the Bethe-Salpeter equation (on r2SCAN's bands) run on Lu2(NO2)Cl5 (Cm) finished: lowest singlet exciton binding energy from the Bethe–Salpeter equation = 3.412 eV, exciton singlet–triplet splitting = 1229.5 meV
r2SCAN with the coupling to phonons run on Ir3SmB2 (P6/mmm, no. 191) finished: Sommerfeld constant γ from r2SCAN = 7.72 mJ/(mol K²)
HSE06 run on Cu2LiNaO4 (P-1, no. 2) finished: theoretical energy gap = 2.4 eV
LDA run on WMoS3Se (Cm), sheet, 2 layers finished: cleavage energy = 0.2 J m⁻²
PBEsol run on RuWTa2 (P4/mmm, no. 123) (remark: without LO-TO splitting) finished: maximum zone-center phonon frequency (no LO-TO splitting) = 209 cm^-1
r2SCAN+rVV10 run on TlAgSe (Cmce) (remark: without LO-TO splitting) finished: maximum zone-center phonon frequency (no LO-TO splitting) = 149 cm^-1
r2SCAN run on Ni2CaSi (P63/mmc, no. 194) finished: width of the transparency window above the lowest plasmon = 0.00 eV, width of the energy window where the principal components of Re ε differ in sign = 0.71 eV, CIELAB chroma C*ab = 7, CIELAB L* = 73, a* = 6, colour coordinate b* = -4
r2SCAN run on Fe2O3 (C2/m) finished: ρ = 4.87 g/cc, cohesion energy = 5.22 eV/atom [observed: Fe2O3 (hexagonal, R-3c): density = 5.24 g/cm³; Fe2O3 (rhombohedral, R-3c): cohesive energy = 4.97 eV per atom (atomization enthalpy at 298 K, thermochemical cycle)]